Calculated properties

| Crystal | Symmetry | Theory | Result |
|---|---|---|---|
| monoclinic TiMoO₂(PO₄)₂ | C2/c | r2SCAN+rVV10 | unit cell volume 633.4 Å³; number of formula units Z 4; volume per atom 11.31 Å³ |
| tetragonal LiAgAl₂Se₄ | I4̄ | HSE06 hybrid DFT | cell volume V 383.1 Å³; number of formula units Z 2; volume per atom 23.94 Å³ |
| orthorhombic HfZrNi | Fddd | r2SCAN meta-GGA | volume of the unit cell 863.0 Å³; number of atoms in the cell 48 |
| orthorhombic Ca₂HfO₄ | Pbca | r2SCAN meta-GGA | cell volume V 385.0 Å³; number of formula units Z 4 |
| monoclinic Rb₇Au₃W₂O₈ | Cm | r2SCAN+rVV10 | unit cell volume 1128 Å³; number of atoms in the cell 40; volume per atom 28.21 Å³ |
| hexagonal Cs₃Fe₂Br₉ | P6₃/mmc | r2SCAN+U+rVV10 | unit cell volume 913.4 Å³; number of formula units Z 2 |
| orthorhombic Ba₃Tm₂S₆ | Cmcm | HSE06 hybrid DFT | unit-cell volume (44 atoms) 1225 Å³ |
| orthorhombic In₄B₄As₃Sb₅ | Pmm2 | PBE+D3 | cell volume 385.7 Å³; number of formula units Z 1; volume per atom 24.10 Å³ |